Compound & Symmetry & Method & Result \\
\hline
NaBiSn2O6 & C2/m & MACE-MPA-0 (machine-learned potential) & cell volume (Z = 2) 338.4 Å³; volume per atom 16.92 Å³ \\
CsTlF3 & Fm-3m, No. 225 & PBE & conventional cell volume (40 atoms) 922.6 Å³ \\
AgCuGa2Te2S2 & C2, No. 5 & PET-MAD-S 1.6+D3(BJ) (machine-learned potential) & unit cell volume (Z = 2) 377.7 Å³ \\
Ag2LiSbS4 & I-42m, No. 121 & HSEsol & volume of the conventional unit cell 367.0 Å³; number of atoms in the cell 16 \\
Ta3SbO10 & P4mm, No. 99 & PET-MAD-S 1.6 (machine-learned potential) & unit cell volume (Z = 1) 259.3 Å³ \\
AgCu4NiSn2 & R3m, No. 160 & PBEsol & conventional cell volume (hexagonal axes) 345.2 Å³; number of formula units Z 3; volume per atom 14.38 Å³ \\
Ta4Ru2NiAl9 & P4mm & BEEF-vdW & unit cell volume (Z = 1) 247.1 Å³ \\
Cu4O3 & I4_1/amd, No. 141 & revTPSS & conventional cell volume (28 atoms) 332.4 Å³ \\
SiAl7 & P4/mmm, No. 123 & optB86b-vdW & unit cell volume (8 atoms) 129.5 Å³; volume per atom 16.19 Å³ \\
bcc Sb & - & SevenNet-l3i5 (machine-learned potential) & conventional cell volume 54.88 Å³; number of atoms in the cell 2 \\
Zn2Hg2SSeTe2 & Fmm2, No. 42 & PBE0 & unit cell volume 896.9 Å³; number of formula units Z 4 \\
Mn4SnS8 & R-3m & r2SCAN & unit cell volume (hexagonal axes, 39 atoms) 804.2 Å³; volume per atom 20.62 Å³ \\
CaSnC2O6 & R-3, No. 148 & SevenNet-l3i5 (machine-learned potential) & cell volume V (hexagonal axes) 409.7 Å³; number of atoms in the cell 30; volume per atom 13.66 Å³ \\
Sc2RuFeO6 & R3 & SevenNet-0 (machine-learned potential) & volume of the unit cell (hexagonal axes) 340.6 Å³; number of atoms in the cell 30 \\
Zn2SeCl2 & P-3m1, No. 164 & rVV10 & volume of the conventional unit cell 105.7 Å³; number of formula units Z 1; volume per atom 21.13 Å³ \\
Cr4Sn2CN & P-3m1, No. 164 & PBEsol & unit-cell volume 99.27 Å³; number of formula units Z 1 \\
Sr2SiO3Br2 & I4/m, No. 87 & r2SCAN & volume of the unit cell (64 atoms) 1270 Å³ \\
chalcopyrite LiGaTe2 & - & BLYP & unit-cell volume 522.4 Å³; number of formula units Z 4 \\
ordered FeI2.5Br0.5 & P1, No. 1 & r2SCAN+U+rVV10 & unit cell volume (8 atoms) 305.4 Å³; volume per atom 38.17 Å³ \\
Cs2PtC2 & P-3m1, No. 164 & PBE & unit-cell volume (Z = 1) 150.3 Å³ \\
C6H8Cl4N4Pt & C2/c & r2SCAN+rVV10 & volume of the conventional unit cell (Z = 4) 1162 Å³ \\
Li4SrBi2 & R-3m, No. 166 & r2SCAN+rVV10 & cell volume (hexagonal axes, 21 atoms) 509.5 Å³ \\
BaEuCd2 & Fm-3m, No. 225 & r2SCAN & cell volume 545.4 Å³; number of formula units Z 4 \\
In2ScAlO6 & P-6m2, No. 187 & PBE & conventional cell volume (10 atoms) 123.3 Å³ \\